Simulation summary

Compound; Symmetry; System; Functional; Remark; Result
Y2InTe6 (yttrium indium telluride); I4/mmm; -; r2SCAN, for the best-conducting or the mean polarisation; -; lowest plasmon excitation energy (polarization-averaged or polarized along the best-conducting direction) 15.72 eV
weberite-type Sm3NbO7; C2221; -; r2SCAN; -; "maximum thickness-extensional electromechanical coupling k_t² 0.1 %; highest longitudinal piezoelectric charge constant 1.7 pC/N; e33,max 0.25 C m⁻²; maximum e31,f 0.58 C m⁻²; largest g33 over all crystal orientations 6.7 mV m/N; maximum energy harvesting figure of merit e31,f²/ε 1.0 GPa"
SnSbTe2Cl; R3m; -; r2SCAN+rVV10 with independent particles and HSE06's gap, at long wavelengths; -; "zero-frequency birefringence at the independent-particle level 0.512; zero-frequency IPA refractive index n(0) 4.23"
Rb2CuAsSe4; Fddd; -; r2SCAN+rVV10; -; cell volume per atom 29.4 A^3/atom
NaBC; R3m; -; r2SCAN+rVV10; -; "volumetric mass density 2.55 g/cm3; energy relative to the most stable decomposition products 118 meV per atom; cohesive energy 5.07 eV/atom"
LiCl·6H2O; C2; -; r2SCAN; -; cell volume per atom 7.8 A^3/atom
La3ThO4F5; P-43m; -; r2SCAN; -; "volumetric mass density 7.07 g/cm3; energy relative to the most stable decomposition products 109 meV per atom; cohesive energy 6.74 eV/atom"
La4Al5Si3H4; P1; -; r2SCAN; -; cell volume per atom 17.9 A^3/atom
intermetallic YRh2Zn3; P6/mmm; -; r2SCAN+rVV10; -; formation energy per atom -0.58 eV/atom
La2Al3I12Br3; R-3c; -; r2SCAN; -; "volumetric mass density 4.45 g/cm3; energy relative to the most stable decomposition products 49 meV per atom; cohesive energy 3.13 eV/atom"
Pb2CdTe3 (lead cadmium telluride); P-3m1; -; PET-OMAD-S (machine-learned potential); without LO-TO splitting; highest-frequency Γ mode without LO–TO splitting 115 cm-1
TiNbO4 (titanium niobium oxide); I41md; -; r2SCAN+U; -; cell volume per atom 11.4 A^3/atom
Tl3PS4; C2/m; -; r2SCAN+rVV10; -; formation energy per atom -0.50 eV/atom
RbK3Pt2C4 (rubidium potassium platinum carbide); P21/m; -; r2SCAN+rVV10; -; cell volume per atom 23.9 A^3/atom
TiBeB (titanium beryllium boride); P-6m2; spin-restricted; r2SCAN; -; "volumetric mass density 3.86 g/cm3; cohesive energy 5.47 eV/atom; density of states at the Fermi level 0.345 per eV per atom"
antifluorite sodium telluride; -; -; PBEsol; -; theoretical minimum direct band gap 2.006 eV
MoSSe; -; 2D slab, +0.5% in-plane biaxial strain; CHGNet 0.3.0 (machine-learned potential); -; minimum optical phonon frequency ω_min at the Γ point (imaginary modes negative) 151.6 cm-1
SnS2O7; Cc; -; PBE; -; theoretical VBM–CBM gap 4.54 eV
LiLaI4 (lithium lanthanum iodide); I41/a; -; r2SCAN+rVV10; -; net spin moment 0.00 Bohr magnetons per atom
HfZrSi2O8; I-4m2; Ga substituting for Si (site 1 of 2), 1 in 6; SCAN; doubtful: the moment doesn't fit the electron count, so bands are partly filled on this k-mesh; "theoretical widest DOS gap near the Fermi level EF 5.010 eV; theoretical HOMO-LUMO energy gap ΔEHL 0.000 eV"
KLaTiRuO6; P4/mmm; 2 + 2 superlattice; PBEsol; doubtful; largest local spin magnetic moment μ_spin 1.074 Bohr magnetons
MgZnO2 (magnesium zinc oxide); R-3m; -1.6% axial strain in the [1-100] direction; PBEsol; -; minimum optical phonon frequency ω_min at the Γ point (imaginary modes negative) 154.2 cm-1
PBrCl4; P-43m; -; rev-vdW-DF2; -; theoretical minimum direct band gap 2.27 eV
Na4Co3Ti2O10 (sodium cobalt titanium oxide); P-1; -; r2SCAN+U; -; "volumetric mass density 4.37 g/cm3; energy relative to the most stable decomposition products 63 meV per atom"